[r²SCAN+U and HSE06] orthorhombic MnSiO3 (No. 60): frequency of the highest polar LO mode = 1110 cm-1
[r²SCAN+U and HSE06] monoclinic Ag2MnF5 (No. 15): frequency of the highest polar LO mode = 619 cm-1
[r2SCAN meta-GGA] BiCuO2 (Immm): frequency of the highest polar LO mode = 692 cm-1
[r²SCAN+U] rhombohedral CoAuO2 (No. 166): frequency of the highest polar LO mode = 699 cm-1
[r²SCAN+U+rVV10 and HSE06] monoclinic Ba2VSe4 (No. 11): frequency of the highest polar LO mode = 379 cm-1
[r2SCAN meta-GGA] orthorhombic Mg2GaPN4 (No. 31): frequency of the highest polar LO mode = 1021 cm-1
[r²SCAN and r²SCAN+rVV10] CsPt2Se3 (R-3m): frequency of the highest polar LO mode = 232 cm-1
[r²SCAN and r²SCAN+rVV10] orthorhombic BaCu2SnSe4 (No. 40): frequency of the highest polar LO mode = 248 cm-1
[r2SCAN meta-GGA] trigonal Ga2Al4O9 (No. 165): frequency of the highest polar LO mode = 844 cm-1
[r2SCAN meta-GGA] monoclinic BiScO3: frequency of the highest polar LO mode = 643 cm-1
[r2SCAN meta-GGA] CuPN2 (I-42d): frequency of the highest polar LO mode = 1113 cm-1
[r²SCAN and r²SCAN+rVV10] In3AsTeSe2 (Cm): frequency of the highest polar LO mode = 247 cm-1
[r²SCAN+U and HSE06] α-NaMnO2 (No. 12): frequency of the highest polar LO mode = 729 cm-1